When the (100) facet of orthorhombic RhAsS (space group Pca21) (outermost layer AsS, subsurface 2 Rh, from the bulk band edges) is calculated with HSE06 hybrid DFT, the surface ionization potential is 6.0 eV. When the (101) facet of chalcopyrite zinc silicon nitride (outermost layer half a plane of N, subsurface Zn, from the bulk band edges) is calculated with r2SCAN meta-GGA, the surface ionization potential is 6.3 eV. When the (11-24) facet of NiAs-type magnesium sulfide is calculated with r2SCAN meta-GGA, the surface ionization potential is 5.6 eV. When a nanosheet of monoclinic Hf2Se3Te (space group Pm) (2-layer) is calculated with r2SCAN+rVV10 (remark: doubtful), the surface ionization potential is 5.2 eV. We ran GAM on the (010) facet of monoclinic GaIn3PSb3 (space group Cm) (thickness t = 6.6 Å) and found that its surface ionization potential is 4.7 eV. We ran HSE06 hybrid DFT on the (100) surface of Cu2WO5 (space group C2/m) (ending in 2 O over Cu, from the bulk band edges) and found that its surface ionization potential is 7.2 eV. We ran r2SCAN+U on the (101) facet of tetragonal MoCa6O8 (space group I4/mmm) (outermost layer half a plane of Ca, subsurface O, from the bulk band edges) and found that its surface ionization potential is 3.4 eV. We ran r2SCAN meta-GGA on the (110) surface of CaPtH4 (space group Immm) (12.0 Å film) and found that its surface ionization potential is 5.8 eV. When the (100) surface of KCN (space group Pmmn) (ending in half a plane of KCN over KCN, from the bulk band edges) is calculated with HSE06 hybrid DFT, the surface ionization potential is 7.1 eV. We ran HSE06 hybrid DFT on the (100) facet of β-Gd2B4O9 (outermost layer O, subsurface half a plane of B, O, Gd, O and 3 O, from the bulk band edges) and found that its surface ionization potential is 7.3 eV. We ran r2SCAN+rVV10 on the (100) facet of orthorhombic SnAg2Se2S (space group Cmc21) (outermost layer Se, subsurface Ag, from the bulk band edges) and found that its surface ionization potential is 5.5 eV. When the (100) facet of spinel Sc2FeS4 (outermost layer half a plane of Fe, subsurface Sc2S4, from the bulk band edges) is calculated with r2SCAN meta-GGA, the surface ionization potential is 4.8 eV. We ran r2SCAN meta-GGA on the (111) facet of tetragonal In3Ru (space group P42/mnm) (outermost layer 2 In, subsurface Ru, from the bulk band edges) and found that its surface ionization potential is 4.3 eV. We ran r2SCAN meta-GGA on the (010) facet of orthorhombic Li3BrI2 (space group Imm2) (thickness t = 13.1 Å) and found that its surface ionization potential is 7.0 eV. When the (01-12) facet of rhombohedral PaAcO4 (space group R-3m) is calculated with r2SCAN meta-GGA, the surface ionization potential is 5.8 eV.